Simulation summary

When Y2GeSi2 (space group Immm) is calculated with r²SCAN, the yttrium 4d occupation number per atom is 2.2, the centre of gravity of the occupied Y 4d states with respect to the Fermi energy is -2.41 eV, the germanium 4s occupation number per atom is 1.4, the centre of gravity of the occupied Ge 4s states with respect to the Fermi energy is -8.30 eV, the germanium 4p occupation number per atom is 2.7 and the centre of gravity of the occupied Ge 4p states with respect to the Fermi energy is -3.29 eV.
We ran r²SCAN on NiCo₄Nb (space group F4̄3m) (remark: metallic, and in good metals electrons carry most of the heat) and found that its ratio of bulk modulus to shear modulus is 2.60, its speed of longitudinal sound waves is 5.86 km s⁻¹, its sound velocity vT (shear mode) is 2.95 km s⁻¹, its mean sound velocity vm is 3.31 km s⁻¹, its Debye temperature θD is 430 K and its minimum lattice thermal conductivity κ_min is 1.2 W m⁻¹ K⁻¹.